Computed values

Crystal, Space group, System, Method, Remark, Result
YAgTe2, P-42_1m, electron transport, HSE06 + SOC, -, peak thermoelectric power factor per relaxation time at 300 K for a thermopower magnitude of 100 μV/K or more 9.2 ×10¹⁰ W/(m K² s); peak thermoelectric power factor per relaxation time at 600 K for a thermopower magnitude of 100 μV/K or more 40 ×10¹⁰ W/(m K² s)
Ca4AlSn3, I4/mcm, -, r2SCAN+SOC, doubtful: it includes the strain energy of another functional's geometry, heat of formation -0.66 eV/atom